{"formula": "SnMg2GeO6", "sg": "Cm", "xc": "rigid-ion Morse (force field)", "cell volume [Å³]": 238.1, "number of formula units Z": 2, "volume per atom [Å³]": 11.91}
{"formula": "AgScP2Se6", "sg": "P-31c", "xc": "MACE-MPA-0+D3(BJ) (machine-learned potential)", "cell volume [Å³]": 465.4, "number of atoms in the cell": 20}